| compound | space group | functional | result |
|---|---|---|---|
| Ca1 Cl8 Li2 Mn1 | P-1, #2 | r²SCAN+U+rVV10 | nearest neighbours (Mn–Cl) 2.27 Å; nearest neighbours (Li–Cl) 2.32 Å; nearest neighbours (Ca–Cl) 2.67 Å |
| Ga3 Ge1 Rh4 Y2 | P-4m2, #115 | DFT-r2SCAN | nearest neighbours (Rh–Ga) 2.42 Å; nearest neighbours (Rh–Ge) 2.45 Å; nearest neighbours (Y–Rh) 3.15 Å |
| Br4 Cl2 Ga2 Hf1 | C2/m, #12 | r²SCAN+rVV10 | nearest neighbours (Hf–Cl) 2.42 Å; nearest neighbours (Hf–Br) 2.62 Å; nearest neighbours (Ga–Br) 2.95 Å |
| Ag2 Al3 Au5 | C2/c, #15 | DFT-r2SCAN | nearest neighbours (Au–Al) 2.54 Å; nearest neighbours (Ag–Au) 2.85 Å |
| Ba1 Bi1 | P63/mmc, #194 | r²SCAN+rVV10 | nearest neighbours (Bi–Bi) 3.40 Å; nearest neighbours (Ba–Bi) 3.60 Å |
| Cu(PF6)F | Imma | DFT-r2SCAN | nearest neighbours (P–F) 1.58 Å; nearest neighbours (Cu–F) 1.84 Å |
| Ag4 Ga4 La3 | Immm, #71 | DFT-r2SCAN | nearest neighbours (Ga–Ga) 2.60 Å; nearest neighbours (Ag–Ga) 2.62 Å; nearest neighbours (La–Ag) 3.29 Å; nearest neighbours (La–Ga) 3.29 Å |
| Co3B | Cmcm | DFT-r2SCAN | nearest neighbours (Co–B) 2.03 Å |
| Co1 Ga8 Rh2 | C2/m, #12 | DFT-r2SCAN | nearest neighbours (Co–Ga) 2.35 Å; nearest neighbours (Rh–Ga) 2.59 Å |
| SrVRh2 | P4/mmm | DFT-r2SCAN | nearest neighbours (V–Rh) 2.58 Å; nearest neighbours (Sr–Sr) 3.08 Å |
| Nb2 Pt3 S8 | Pbam, #55 | DFT-r2SCAN | nearest neighbours (Pt–S) 2.32 Å; nearest neighbours (Nb–S) 2.46 Å |
| Y4CON2 | I4/mmm | DFT-r2SCAN | nearest neighbours (Y–C) 2.44 Å; nearest neighbours (Y–N) 2.46 Å; nearest neighbours (Y–O) 2.46 Å |
| F9 Mg1 Na2 Rb3 | P-3m1, #164 | DFT-r2SCAN | nearest neighbours (Mg–F) 1.97 Å; nearest neighbours (Na–F) 2.21 Å; nearest neighbours (Rb–F) 2.97 Å |
| C7H12Cl3NO4S | P-1 | r²SCAN+rVV10 | nearest neighbours (C–S) 1.81 Å |
| Au2 Ge4 Hf1 Zr1 | P4mm, #99 | DFT-r2SCAN | nearest neighbours (Au–Au) 2.76 Å; nearest neighbours (Au–Ge) 2.76 Å; nearest neighbours (Ge–Ge) 2.76 Å; nearest neighbours (Hf–Ge) 2.82 Å; nearest neighbours (Zr–Ge) 2.83 Å |
| Fe3Co4Ge2 | P-3m1 | DFT-r2SCAN | nearest neighbours (Fe–Co) 2.45 Å; nearest neighbours (Co–Ge) 2.46 Å |
| Y2PtCu3Al4 | P-4m2 | DFT-r2SCAN | nearest neighbours (Cu–Al) 2.39 Å; nearest neighbours (Pt–Al) 2.46 Å; nearest neighbours (Y–Cu) 3.15 Å |
| CaHf3TiSe8 | R-3m | r²SCAN+rVV10 | nearest neighbours (Ti–Se) 2.62 Å; nearest neighbours (Hf–Se) 2.67 Å; nearest neighbours (Ca–Se) 2.87 Å |
| Ge2 La1 Mg1 | I41/amd, #141 | DFT-r2SCAN | nearest neighbours (Ge–Ge) 2.43 Å; nearest neighbours (Mg–Ge) 2.80 Å; nearest neighbours (La–Ge) 3.25 Å |
| Ca1 Cu1 Sr1 Te3 | Cmcm, #63 | r²SCAN+rVV10 | nearest neighbours (Cu–Te) 2.62 Å; nearest neighbours (Ca–Te) 3.08 Å; nearest neighbours (Sr–Te) 3.33 Å |
| Co3 Ir1 Ni4 | C2/m, #12 | DFT-r2SCAN | nearest neighbours (Co–Ni) 2.46 Å; nearest neighbours (Co–Ir) 2.50 Å |
| Na2NiVS4 | P-1 | DFT-r2SCAN | nearest neighbours (V–S) 2.15 Å; nearest neighbours (Ni–S) 2.22 Å; nearest neighbours (Na–S) 2.82 Å |
| As1 Au1 Ba5 | P21/m, #11 | r²SCAN+rVV10 | nearest neighbours (Ba–As) 3.20 Å; nearest neighbours (Ba–Au) 3.22 Å |
| Ru2 Ta1 Zr1 | P4/mmm, #123 | DFT-r2SCAN | nearest neighbours (Ta–Ru) 2.72 Å; nearest neighbours (Zr–Ru) 2.84 Å |